First-principles data

NaSb (space group P2₁/c), geometry optimized at the r²SCAN+rVV10 level / B3LYP / theoretical band gap: 1.34 eV; vs experimental value: band gap 0.82 eV
potassium tetrafluoropalladate(II) (space group C2/m) / GW (G0W0@r2SCAN) / theoretical band gap: 6.33 eV